[PBEsol+DMFT] LaRhGeO [No. 129], (100) face, film thickness 6.2 Å: Sommerfeld coefficient γ = 6.608 mJ/(mol K²)
[PBEsol+DMFT] Ti2TaV3C4 [No. 164], at p = 12 GPa: Sommerfeld coefficient γ = 20.63 mJ/(mol K²)
[PBEsol+DMFT] Co2B [I4/mcm]: Sommerfeld coefficient γ = 32.01 mJ/(mol K²); vs experimental value: Sommerfeld coefficient 13.401 mJ/(mol K²)
[PBEsol+DMFT] MoAl [No. 227], (001) face, film thickness 4.6 Å: Sommerfeld coefficient γ = 8.828 mJ/(mol K²)
[PBEsol+DMFT] MoPt3 [Pmmn]: Sommerfeld coefficient γ = 8.508 mJ/(mol K²)
[PBEsol+DMFT] ZrCo2Sb2 [P-3m1], at 3 GPa: Sommerfeld coefficient γ = 11.705 mJ/(mol K²)
[PBEsol+DMFT] Co3Fe [P63/mmc]: Sommerfeld coefficient γ = 53.76 mJ/(mol K²)
[PBEsol+DMFT] MnCo2Al2Ga2 [No. 42]: Sommerfeld coefficient γ = 39.361 mJ/(mol K²)
[PBEsol+DMFT] TiPd2 [No. 69]: Sommerfeld coefficient γ = 5.187 mJ/(mol K²)
[PBEsol+DMFT] VW3N5 [Cm]: Sommerfeld coefficient γ = 14.130 mJ/(mol K²)
[PBEsol+DMFT] FeIr4 [No. 12], -1% equibiaxial strain in (001): Sommerfeld coefficient γ = 22.470 mJ/(mol K²)
[PBEsol+DMFT] NbSn [No. 221]: Sommerfeld coefficient γ = 4.426 mJ/(mol K²)